Computed values

formula  space group  case  measured  method  remark  result
MgHgZn2Te4  Ama2  -  -  r²SCAN-L  -  hole mass (harmonic mean over directions) 0.241 m_e
Co2Be (101)  #139  -  -  DFT-r2SCAN  -  work function 4.61 eV
Co2FeNi6  #12  -  -  DFT-HSE06  -  density of states within about 0.2 eV of the Fermi level 0.332 states/eV per atom; spin polarisation near the Fermi level -32.51 %; largest spin moment on one atom 3.420 μB
cubic pyrochlore cadmium pyroniobate  -  -  -  DFT-HSE06  -  calculated band gap 3.55 eV
Hf2VSSe5  P3m1  -  -  EV93  -  calculated band gap 0.00 eV
Y2AuIn3  Pmm2  -  -  DFT-r2SCAN  -  net spin moment (with spin-orbit coupling) 0.40 μB per formula unit
double perovskite Ba2CaTeO6  -  -  density 6.04 g/cm³ (perovskite-type, X-ray density)  DFT-r2SCAN  -  energy above hull 0.0 meV/atom; cohesive energy 5.18 eV/atom; density 6.01 g/cm³; formation energy with spin-orbit coupling -2.623 eV/atom
Ruddlesden-Popper Sr3Hf2O7  #36  -  -  DFT-HSE06  -  volume 14.6 Å³/atom
CsSc21Te32  #12  -  -  DFT-HSE06  -  calculated band gap 0.81 eV
Sn4Bi2Sb  R-3m  119Sn Mössbauer spectrum  -  r²SCAN+rVV10  -  mean isomer shift against CaSnO3 or SnO2 2.67 mm/s
Pt2SbTe2  #194  -  -  r²SCAN+rVV10  -  states at the Fermi level 0.34 per eV per atom
Ti2NbSb  #131  -  -  DFT-r2SCAN  -  volume 18.0 Å³/atom
NaCeTi2O6  #31  -  -  r²SCAN+U  -  nearest neighbours (Ti–O) 1.93 Å; nearest neighbours (Na–O) 2.38 Å; nearest neighbours (Ce–O) 2.39 Å
LuScO3  P63cm  -  -  DFT-r2SCAN  -  calculated non-polar reference's band gap 3.34 eV
wurtzite aluminum antimonide  -  300 K  AlSb (zincblende, F-43m): thermal conductivity 0.56 W/(cm K) (polycrystal, 300 K, large grain)  r²SCAN+rVV10  -  lattice thermal conductivity 45 W/(m K); isotopically pure lattice thermal conductivity 47 W/(m K); lattice thermal conductivity in 100 nm grains 15 W/(m K); lattice thermal diffusivity 35 mm²/s; isochoric heat capacity 1.29 MJ/(m³ K); heat capacity weighted anharmonic linewidth percent of frequency 0.20
Ag4Ga  #43  -  -  DFT-r2SCAN  -  colour CIELAB (L*) 90; colour CIELAB (a*) -1; colour CIELAB (b*) 4; colour CIELAB (C*) 5
Fe2RuIr9  #123  -  -  DFT-r2SCAN  -  volume 13.9 Å³/atom
Li2CoMn(PO4)2  #11  -  -  r²SCAN+U  -  calculated least direct gap 3.20 eV
RuRh4  #87  -  -  DFT-r2SCAN  -  elastic constant (C11) 501 GPa; elastic constant (C12) 175 GPa; elastic constant (C13) 206 GPa; elastic constant (C33) 474 GPa; elastic constant (C44) 216 GPa; elastic constant (C66) 181 GPa
In3Te4  #166  -1.5% [0001] uniaxial strain  -  r²SCAN+D3(BJ)  -  mean transverse strain 0.278 %
Ca3Cu2Sn4  #12  -  -  DFT-r2SCAN  -  volume 24.4 Å³/atom
ZrSnSe2Te2  #156  constrained to the ZrTiSe2Te2 lattice  -  r²SCAN+rVV10  -  density of states within about 0.2 eV of the Fermi level 0.238 states/eV per atom
HfAgIn2  P4/mmm  -  -  DFT-r2SCAN  -  electrons per atom (filled shells, In 5p) 2.3; band centre from the Fermi level (filled shells, In 5p) -3.39 eV
W2CoIr  #123  -  -  DFT-r2SCAN  -  bulk modulus 297 GPa
Tl2Sn(BO3)2  #166  -  -  r²SCAN+rVV10  -  electron density of states mass 0.65 m_e; effective density of conduction states at 300 K 1.3e+19 per cm³; distance to the next conduction band 0.86 eV; hole mass 2.0 m_e; hole density of states mass 3.7 m_e; effective density of valence states at 300 K 1.8e+20 per cm³
cubic IrP3 (110)/tetragonal CuGaSe2 (110) interface  -  -  -  r²SCAN+rVV10  -  work of separation 1.45 J/m²; shortest distance across 2.21 Å; interface dipole -0.383 eV
Ba2LaFeO6  Fm-3m  -  -  DFT-PBEsol  not the ground state  Poisson's ratio (Hill average) 0.326; longitudinal speed of sound in a polycrystal 5.682 km/s; transverse speed of sound in a polycrystal 2.888 km/s; elastic Debye temperature 395.8 K
Mg2ScWO6  P1  -  -  r²SCAN+U  -  hole mass (at 10° from [11−1]) 3.9 m_e; hole mass (at 25° from [1−1−1]) 9.1 m_e
Pd3S8  R-3  -  -  DFT-r2SCAN  -  phonon energy below which half of the resistivity at 77 K lies 14 meV
PtB  P63/mmc  -  -  DFT-PBEsol  -  lowest optical phonon at the zone centre (negative if imaginary) 104.7 cm⁻¹
RhSn4S8  #166  -  -  DFT-r2SCAN  -  mean Bader basin volume (Rh) 14.9 Å³; mean Bader basin volume (Sn) 16.3 Å³; mean Bader basin volume (S) 26.1 Å³
YZrBi  I4/mmm  (100) surface, 4.3 Å film  -  mBEEF  doubtful: it includes the strain energy of another functional's geometry  surface energy 1.26 J/m2